compound & space group & case & method & remark & electron band mass [m₀] \\
\hline
lithium nickel chloride Li2NiCl5 & Cmcm & - & r2SCAN+U+rVV10 & - & 1.60 \\
vacancy-ordered double perovskite cesium hexaiodoplatinate & - & under biaxial strain of +0.75% in the (111) plane & r²SCAN & - & 0.42 \\
iron niobium sulfide FeNb2S6 & Cm & +1.6% [010] uniaxial strain & r2SCAN+D3(BJ) & doubtful & 0.52 \\
TeO3 & C2/m & - & r2SCAN+rVV10 & - & 0.46 \\
MgGa2GeO6 & C2/c & - & r²SCAN & - & 0.36 \\
rhodium scandium aluminum sulfide RhScAl2S6 & R-3 & - & r²SCAN & - & 1.00 \\
cesium thorium sulfide Cs2ThS3 & C2/m & - & r2SCAN+rVV10 & - & 1.00 \\
CuFe2Ti3(PO4)6 & P1 & - & r2SCAN+U & - & 27.00 \\
potassium lead copper nitrite & Fmmm & - & r²SCAN & - & 1.40 \\
Tl2Ag2USe4 & C2/m & - & r2SCAN+rVV10 & - & 3.80 \\
InAl3P3Sb & Pmm2 & -1% uniaxial strain along [001] & rev-vdW-DF2 & - & 0.22 \\
calcium lead oxide CaPb2O5 & C2/c & - & r²SCAN & - & 0.24 \\
C5H13NO & P212121 & - & r2SCAN+rVV10 & - & 2.90 \\
calcium lanthanum tantalum oxide Ca2LaTaO6 & R-3 & - & SOGGA & - & 0.75 \\
rubidium gold bromide Rb2AuBr7 & I4/mmm & - & MS-PBEl & - & 0.48 \\
potassium lutetium oxide KLuO2 & P6_3/mmc & - & r²SCAN & - & 0.42 \\
In2 Se1 Te1 & P-6m2 & - & r2SCAN+D3(BJ) & - & 0.09 \\
dysprosium nickel antimonide DyNiSb & F-43m & - & r²SCAN & - & 0.66 \\
cesium gadolinium tungsten oxide CsGdW2O8 & P-3m1 & - & r²SCAN & - & 1.30 \\
copper cadmium chloride Cu2CdCl4 & P-42m & - & r²SCAN & - & 0.37 \\
chrysene (C18H12) & - & external pressure of 0.5 GPa & SCC-DFTB+LJ (tight binding) & doubtful & 7.44 \\
cesium rubidium iron bromide CsRbFe2Br8 & P-1 & - & r2SCAN+U+rVV10 & - & 33.00 \\
trifluorophosphine & P6_3 & external pressure of 1 GPa & r2SCAN+D3(BJ) & doubtful & 1.92 \\
lithium iridium selenide LiIrSe2 & P-3m1 & - & r2SCAN+D3(BJ)-ATM & doubtful & 0.34 \\